At the r2SCAN meta-GGA level, La₂Rh₃Ga₅ (Ibam, #72) shows a net moment of 0.00 μB/atom.
At the r2SCAN meta-GGA level, AgNiTe₂ (R3̄m, #166) shows a net moment of 0.14 μB/atom.
At the r2SCAN meta-GGA level, Al₂GeAs (P4̄m2, #115) shows a net moment of 0.00 μB/atom.
At the r2SCAN+rVV10 level, Ba₂BePuS₅ (Cmc2₁, #36) shows a net moment of 0.44 μB/atom.